DFT results

* MgCd4Se5 (I-4): r2SCAN+rVV10 cell volume 557.6 Å³, number of formula units Z 2
* tetragonal BiAgTe2 (#122): r2SCAN+rVV10 unit-cell volume 601.9 Å³, number of atoms in the cell 16, volume per atom 37.62 Å³
* Sn3Te2S2 (C2/m): DFT-PBEsol unit cell volume 397.2 Å³, number of formula units Z 2, volume per atom 28.37 Å³
* MgSiSb2 (Pna21): PBE+D3(BJ) unit cell volume (Z = 4) 483.0 Å³
* triclinic AlTlHgSeTe3 (#1): PET-OMAD-S (machine-learned potential) unit-cell volume (7 atoms) 220.5 Å³
* triclinic MoSn7Ag16Se8S15Cl (#1): r2SCAN+rVV10 unit cell volume 1190 Å³, number of atoms in the cell 48, volume per atom 24.80 Å³
* Pt: GFN1-xTB (tight binding) unit cell volume 69.21 Å³, number of atoms in the cell 4
* hexagonal CaBa5 (#189): PET-OMAD-S (machine-learned potential) unit cell volume (6 atoms) 329.6 Å³, volume per atom 54.93 Å³
* tetragonal VZr2SrN5 (#140): DFT-r2SCAN unit cell volume 437.8 Å³, number of formula units Z 4, volume per atom 12.16 Å³
* monoclinic PtTiS4 (#10): PBE+D3(BJ) unit-cell volume 109.4 Å³, number of atoms in the cell 6
* Sc3AlGeO8 (Cm): r2SCAN+rVV10 unit cell volume (26 atoms) 290.6 Å³
* orthorhombic Sc2SrO4 (#63): DFT-r2SCAN unit cell volume (28 atoms) 351.7 Å³, volume per atom 12.56 Å³
* orthorhombic Ni2K3O4 (#63): PBE+U unit cell volume (36 atoms) 601.6 Å³
* monoclinic Er2C2Te (#15): DFT-HSE06 unit cell volume 386.2 Å³, number of formula units Z 4, volume per atom 19.31 Å³
* zinc-blende AlP (F-43m): MACE-MPA-0 (machine-learned potential) volume of the unit cell (8 atoms) 165.4 Å³, volume per atom 20.68 Å³
* triclinic GaIn5As3PSb2 (#1): DFT-PBEsol cell volume 344.4 Å³, number of formula units Z 1
* CaPtGe (P213): PET-OMat-S (machine-learned potential) volume of the conventional unit cell 277.3 Å³, number of atoms in the cell 12
* tetragonal Ag3LiY2Ba2 (#107): DFT-PBEsol cell volume (16 atoms) 440.6 Å³
* hexagonal Ni6HfGe3Si3 (#187): DFT-PBEsol unit cell volume (Z = 1) 163.0 Å³
* tetragonal ordered NaIn0.5Al0.5Te2 (#121): r2SCAN+rVV10 unit cell volume 477.0 Å³, number of atoms in the cell 16, volume per atom 29.81 Å³
* α-Mg3Bi2 (P-3m1): DFT-PBE volume of the conventional unit cell 143.2 Å³, number of formula units Z 1
* orthorhombic Fe2CaSi2 (#69): DFT-HSE06 (remark: doubtful) unit cell volume (Z = 4) 335.5 Å³, volume per atom 16.78 Å³
* YGa3 (Pm-3m): rev-vdW-DF2 unit cell volume 77.97 Å³, number of atoms in the cell 4
* HgCl (I4/mmm): revTPSS unit cell volume (8 atoms) 230.7 Å³
* monoclinic Ru3Co3Y2B4 (#10): DFT-r2SCAN cell volume (Z = 1) 144.1 Å³, volume per atom 12.01 Å³
* HfSn3Se2S6 (C2/m): r2SCAN+D3(BJ) volume of the conventional unit cell 571.5 Å³, number of atoms in the cell 24
* orthorhombic NiAgF4 (#65): DFT-r2SCAN cell volume V 152.9 Å³, number of atoms in the cell 12
* monoclinic Sn3Si5 (#8): DFT-r2SCAN unit cell volume 403.1 Å³, number of formula units Z 2
* tetragonal ThNCl (#129): PET-MAD-S 1.6 (machine-learned potential) unit-cell volume (Z = 2) 117.2 Å³
* Cu4Au3Al4 (I4/mmm): DFT-r2SCAN unit-cell volume 310.9 Å³, number of formula units Z 2, volume per atom 14.13 Å³
* Sc2ZrN2 (P-3m1): r2SCAN+D4 volume of the unit cell (5 atoms) 71.40 Å³
* rock-salt HfC: SCAN unit cell volume 98.16 Å³, number of atoms in the cell 8, volume per atom 12.27 Å³